| formula | symmetry | theory | result |
|---|---|---|---|
| intermetallic LiNi₅Sn₃ | P6₃/mcm, No. 193 | DFT-r2SCAN | unit cell volume (18 atoms) 252.4 Å³ |
| Cs₅AuPoO₂ | P4/mmm, No. 123 | r²SCAN+rVV10 | unit cell volume (9 atoms) 345.7 Å³ |
| Sc3Hf2TaB12 | P6/mmm | DFT-r2SCAN | unit cell volume (Z = 1) 175.9 Å³; volume per atom 9.770 Å³ |
| intermetallic WCu₈ | I4/mmm, No. 139 | DFT-HSE06 | unit cell volume (Z = 2) 225.8 Å³ |